{"compound": "In₂Rh₃Y", "space_group": "P-3m1", "method": "r2SCAN", "average interband contribution to Im(ε) in the 800–2500 nm range": 34}
{"compound": "Ir₆Rh₅V", "space_group": "Immm", "method": "r2SCAN", "average interband contribution to Im(ε) in the 800–2500 nm range": 101}